First-principles data

Task: estimate the r²SCAN result for intermetallic MnRh₄Ga₅ (P4/mmm, #123).
Answer: imaginary part of the interband dielectric function at 3 eV 13 and imaginary part of the interband dielectric function at 5 eV 5.9

Task: estimate the r²SCAN result for intermetallic La₂In₃Ga (Pmm2, #25).
Answer: minimum indium–gallium bond distance d_min 2.61 Å, first-neighbor distance r(In–In) 2.73 Å, minimum lanthanum–indium bond distance d_min 3.41 Å and minimum lanthanum–gallium bond distance d_min 3.44 Å